Calculated properties

| crystal | symmetry | functional | remark | result |
|---|---|---|---|---|
| triclinic LaIn$_2$AuO$_6$ | P-1 | r2SCAN | - | unit-cell volume (Z = 1) 138.3 Å³ |
| monoclinic Sn$_4$SSe$_6$Te | Pm | PBE+D3(BJ) | - | unit-cell volume 313.0 Å³; number of atoms in the cell 12; volume per atom 26.08 Å³ |
| rhombohedral CaSnF$_6$ | R-3 | r²SCAN+rVV10 | - | unit-cell volume (hexagonal axes) 359.0 Å³; number of atoms in the cell 24; volume per atom 14.96 Å³ |
| orthorhombic TiNiGe$_3$ | Cmmm | PBE | - | unit-cell volume (20 atoms) 330.0 Å³ |
| orthorhombic Al$_3$InP$_3$As | Pmm2 | r²SCAN+D3(BJ)-ATM | - | unit-cell volume 176.6 Å³; number of formula units Z 1; volume per atom 22.08 Å³ |
| TaNb2W | P4/mmm | r2SCAN | - | unit-cell volume 69.52 Å³; number of atoms in the cell 4; volume per atom 17.38 Å³ |
| rhombohedral CdMn$_3$Se$_2$Te$_2$ | R3m | r2SCAN | not the ground state | unit-cell volume (hexagonal axes, Z = 3) 712.9 Å³; volume per atom 29.70 Å³ |
| tetragonal vanadium(IV) oxide | I4/mmm | r2SCAN | - | unit-cell volume (Z = 8) 562.2 Å³ |